Calculated properties

crystal & space group & functional & result \\
\hline
Ca2LaAl6 & P6/mmm & DFT (r2SCAN) & electrons per atom (filled shells, La 5d) 2.5; band centre from the Fermi level (filled shells, La 5d) -1.95 eV; electrons per atom (filled shells, La 4f) 0.1; band centre from the Fermi level (filled shells, La 4f) -1.54 eV; electrons per atom (filled shells, Al 3p) 2.4; band centre from the Fermi level (filled shells, Al 3p) -2.37 eV \\
F₁₁OV₄ & No. 1 & r2SCAN+U & electrons per atom (filled shells, V 3d) 2.9; band centre from the valence band top (filled shells, V 3d) -2.93 eV; electrons per atom (filled shells, O 2p) 4.6; band centre from the valence band top (filled shells, O 2p) -4.02 eV; electrons per atom (filled shells, F 2p) 5.6; band centre from the valence band top (filled shells, F 2p) -5.13 eV \\
Al₃Zn₅ & No. 166 & DFT (r2SCAN) & electrons per atom (filled shells, Zn 3d) 10; band centre from the Fermi level (filled shells, Zn 3d) -7.95 eV; electrons per atom (filled shells, Al 3p) 2.8; band centre from the Fermi level (filled shells, Al 3p) -4.52 eV \\
KLa(CO3)2 & C2/c & DFT (r2SCAN) & electrons per atom (filled shells, C 2p) 1.4; band centre from the valence band top (filled shells, C 2p) -5.77 eV; electrons per atom (filled shells, O 2p) 4.7; band centre from the valence band top (filled shells, O 2p) -2.92 eV \\
CrO₈P₂Sr & No. 2 & r2SCAN+U & electrons per atom (filled shells, Cr 3d) 4.0; band centre from the valence band top (filled shells, Cr 3d) -3.33 eV; electrons per atom (filled shells, P 3p) 1.0; band centre from the valence band top (filled shells, P 3p) -5.41 eV; electrons per atom (filled shells, O 2p) 5.0; band centre from the valence band top (filled shells, O 2p) -3.26 eV \\
As₇Cu₉La₂Mn₃ & No. 174 & DFT (r2SCAN) & electrons per atom (filled shells, La 5d) 2.2; electrons per atom (filled shells, La 4f) 0.2; band centre from the Fermi level (filled shells, La 4f) -2.10 eV; electrons per atom (filled shells, Mn 3d) 5.5; band centre from the Fermi level (filled shells, Mn 3d) -3.76 eV; electrons per atom (filled shells, Cu 3d) 9.7 \\
CaFeLaO₆W & No. 1 & r2SCAN+U & electrons per atom (filled shells, La 5d) 1.2; band centre from the valence band top (filled shells, La 5d) -5.06 eV; electrons per atom (filled shells, La 4f) 0.2; band centre from the valence band top (filled shells, La 4f) -3.91 eV; electrons per atom (filled shells, Fe 3d) 6.2; band centre from the valence band top (filled shells, Fe 3d) -3.96 eV \\
Ni₂NpSi₂ & No. 139 & DFT (r2SCAN) & electrons per atom (filled shells, Np 6d) 2.8; band centre from the Fermi level (filled shells, Np 6d) -3.22 eV; electrons per atom (filled shells, Np 5f) 4.0; band centre from the Fermi level (filled shells, Np 5f) -0.75 eV; electrons per atom (filled shells, Ni 3d) 8.8; band centre from the Fermi level (filled shells, Ni 3d) -2.32 eV \\
C₃Mn₄Sc₂Si₃ & No. 15 & DFT (r2SCAN) & electrons per atom (filled shells, Sc 3d) 2.0; band centre from the Fermi level (filled shells, Sc 3d) -3.07 eV; electrons per atom (filled shells, Mn 3d) 5.8; band centre from the Fermi level (filled shells, Mn 3d) -2.87 eV; electrons per atom (filled shells, Si 3p) 3.0; electrons per atom (filled shells, C 2p) 3.4 \\
Ni6AlB2 & Immm & DFT (r2SCAN) & electrons per atom (filled shells, Ni 3d) 8.8; band centre from the Fermi level (filled shells, Ni 3d) -2.30 eV; electrons per atom (filled shells, Al 3p) 2.4; band centre from the Fermi level (filled shells, Al 3p) -4.53 eV; electrons per atom (filled shells, B 2p) 2.7; band centre from the Fermi level (filled shells, B 2p) -5.42 eV \\
La₃Sc & No. 12 & DFT (r2SCAN) & electrons per atom (filled shells, La 5d) 2.5; band centre from the Fermi level (filled shells, La 5d) -0.97 eV; electrons per atom (filled shells, La 4f) 0.1; band centre from the Fermi level (filled shells, La 4f) -0.59 eV; electrons per atom (filled shells, Sc 3d) 1.5; band centre from the Fermi level (filled shells, Sc 3d) -0.76 eV \\
Co₂MnSn₃ & No. 65 & DFT (r2SCAN) & electrons per atom (filled shells, Sn 5p) 2.8; band centre from the Fermi level (filled shells, Sn 5p) -3.66 eV \\
AsSb₃ & No. 166 & r2SCAN+rVV10 & electrons per atom (filled shells, Sb 5s) 1.8; band centre from the Fermi level (filled shells, Sb 5s) -9.20 eV; electrons per atom (filled shells, Sb 5p) 3.1; band centre from the Fermi level (filled shells, Sb 5p) -3.44 eV; electrons per atom (filled shells, As 4s) 1.8; band centre from the Fermi level (filled shells, As 4s) -10.85 eV \\
Au₂In₂Pd₃ & No. 12 & DFT (r2SCAN) & electrons per atom (filled shells, Pd 4d) 9.4; band centre from the Fermi level (filled shells, Pd 4d) -2.64 eV; electrons per atom (filled shells, Au 5d) 9.6; band centre from the Fermi level (filled shells, Au 5d) -4.75 eV; electrons per atom (filled shells, In 5s) 1.1; band centre from the Fermi level (filled shells, In 5s) -6.33 eV \\
Cd₂(C₄O₄)(OH)₂ & No. 61 & r2SCAN+rVV10 & electrons per atom (filled shells, O 2p) 4.9; band centre from the valence band top (filled shells, O 2p) -4.29 eV \\
LaRuTa & No. 129 & DFT (r2SCAN) & electrons per atom (filled shells, La 5d) 2.3; band centre from the Fermi level (filled shells, La 5d) -1.72 eV; electrons per atom (filled shells, La 4f) 0.1; band centre from the Fermi level (filled shells, La 4f) -1.57 eV; electrons per atom (filled shells, Ta 5d) 3.8; band centre from the Fermi level (filled shells, Ta 5d) -2.48 eV \\
GeIr₂La₅ & No. 140 & DFT (r2SCAN) & electrons per atom (filled shells, La 5d) 2.1; band centre from the Fermi level (filled shells, La 5d) -2.06 eV; electrons per atom (filled shells, La 4f) 0.2; band centre from the Fermi level (filled shells, La 4f) -1.73 eV; electrons per atom (filled shells, Ir 5d) 7.9; band centre from the Fermi level (filled shells, Ir 5d) -2.66 eV \\
Y5Nb2O12 & C2/m & DFT (r2SCAN) & electrons per atom (filled shells, Y 4d) 1.1; band centre from the valence band top (filled shells, Y 4d) -4.38 eV; electrons per atom (filled shells, Nb 4d) 2.7; band centre from the valence band top (filled shells, Nb 4d) -5.56 eV; electrons per atom (filled shells, O 2p) 4.9; band centre from the valence band top (filled shells, O 2p) -4.13 eV \\
Sc3Mg3In2 & Amm2 & DFT (r2SCAN) & electrons per atom (filled shells, Sc 3d) 2.0; band centre from the Fermi level (filled shells, Sc 3d) -1.18 eV; electrons per atom (filled shells, In 5s) 1.4; band centre from the Fermi level (filled shells, In 5s) -5.82 eV; electrons per atom (filled shells, In 5p) 3.3; band centre from the Fermi level (filled shells, In 5p) -2.16 eV \\
NiPtSbO6 & P42nm & r2SCAN+U & electrons per atom (filled shells, Ni 3d) 8.1; band centre from the Fermi level (filled shells, Ni 3d) -2.86 eV; electrons per atom (filled shells, Pt 5d) 7.4; band centre from the Fermi level (filled shells, Pt 5d) -4.47 eV; electrons per atom (filled shells, Sb 5s) 0.7; band centre from the Fermi level (filled shells, Sb 5s) -8.79 eV \\
Pd₈Sb₂Ti & No. 12 & DFT (r2SCAN) & electrons per atom (filled shells, Sb 5p) 3.2; band centre from the Fermi level (filled shells, Sb 5p) -4.29 eV \\
AuLa₂Ru & No. 10 & DFT (r2SCAN) & electrons per atom (filled shells, Au 5d) 9.6; band centre from the Fermi level (filled shells, Au 5d) -4.86 eV \\
ordered W₀.₅Mo₀.₅Mn₂ & No. 216 & DFT (r2SCAN) & electrons per atom (filled shells, W 5d) 5.1; band centre from the Fermi level (filled shells, W 5d) -2.28 eV; electrons per atom (filled shells, Mo 4d) 5.4; band centre from the Fermi level (filled shells, Mo 4d) -2.24 eV; electrons per atom (filled shells, Mn 3d) 5.7; band centre from the Fermi level (filled shells, Mn 3d) -2.91 eV \\
O₆PaRhTi & No. 102 & DFT (r2SCAN) & electrons per atom (filled shells, Ti 3d) 1.9; band centre from the valence band top (filled shells, Ti 3d) -4.20 eV; electrons per atom (filled shells, O 2p) 4.7; band centre from the valence band top (filled shells, O 2p) -3.69 eV \\
Sc3HfRh2 & Pmc21 & DFT (r2SCAN) & electrons per atom (filled shells, Sc 3d) 1.8; band centre from the Fermi level (filled shells, Sc 3d) -1.76 eV; electrons per atom (filled shells, Hf 5d) 2.9; band centre from the Fermi level (filled shells, Hf 5d) -2.03 eV; electrons per atom (filled shells, Rh 4d) 8.4; band centre from the Fermi level (filled shells, Rh 4d) -2.83 eV \\
NaO₄V₂ & No. 59 & r2SCAN+U & electrons per atom (filled shells, V 3d) 3.0; band centre from the valence band top (filled shells, V 3d) -3.61 eV; electrons per atom (filled shells, O 2p) 5.0; band centre from the valence band top (filled shells, O 2p) -4.62 eV \\
BaN₃Ni & No. 12 & DFT (r2SCAN) & electrons per atom (filled shells, Ba 5p) 6.0; band centre from the valence band top (filled shells, Ba 5p) -12.85 eV; electrons per atom (filled shells, Ni 3d) 8.4; band centre from the valence band top (filled shells, Ni 3d) -2.73 eV; electrons per atom (filled shells, N 2p) 3.5; band centre from the valence band top (filled shells, N 2p) -5.33 eV \\
C₁₅H₁₀BrNO₂ & No. 9 & r2SCAN+rVV10 & electrons per atom (filled shells, N 2p) 3.2; band centre from the valence band top (filled shells, N 2p) -6.62 eV; electrons per atom (filled shells, Br 4p) 4.9; band centre from the valence band top (filled shells, Br 4p) -3.35 eV \\
Br₆K₂NaPu & No. 14 & r2SCAN+U & electrons per atom (filled shells, K 3p) 6.0; band centre from the valence band top (filled shells, K 3p) -12.76 eV; electrons per atom (filled shells, Pu 6d) 1.9; electrons per atom (filled shells, Pu 5f) 5.2; band centre from the valence band top (filled shells, Pu 5f) -0.56 eV; electrons per atom (filled shells, Br 4p) 5.5 \\
Ca₆PSSb₂ & No. 14 & r2SCAN+rVV10 & electrons per atom (filled shells, S 3p) 5.4; band centre from the Fermi level (filled shells, S 3p) -4.77 eV \\
I₆NaRb₂Sc & No. 225 & r2SCAN+rVV10 & electrons per atom (filled shells, Rb 4p) 6.0; band centre from the valence band top (filled shells, Rb 4p) -10.45 eV; electrons per atom (filled shells, Sc 3d) 1.6; electrons per atom (filled shells, I 5p) 5.5; band centre from the valence band top (filled shells, I 5p) -1.43 eV \\
In₃ZnZr₂ & No. 65 & DFT (r2SCAN) & electrons per atom (filled shells, In 5p) 2.3; band centre from the Fermi level (filled shells, In 5p) -3.12 eV \\